Compound  Theory  Remark  Result
amorphous Zn0.9Y0.1O1.05 on 4H-SiC  r2SCAN  a learned potential made the glass  dielectric layer mass density 5.391 g cm⁻³; ε_inf (insulator) 4.165
amorphous Mg0.7Al0.3O1.15/Ge  r2SCAN  a learned potential made the glass; this method failed its lab check  dielectric layer mass density 2.891 g cm⁻³; ε_inf (insulator) 2.761
amorphous Si0.5Sr0.5O1.09N0.27/GaN  r2SCAN  a learned potential made the glass  dielectric layer mass density 3.593 g cm⁻³